[r²SCAN] MoSi2-type Ti2Zn: resistivity at 300 K = 46.0 μΩ cm
[r²SCAN] Ca2Cu2Ga in Immm: resistivity at 300 K = 19.0 μΩ cm
[r²SCAN] TiTaC2 in P4/mmm: resistivity at 300 K = 15.0 μΩ cm
[GGA-PBEsol] ZrVN2 in P-6, hexagonal: resistivity at 300 K = 83.8 μΩ cm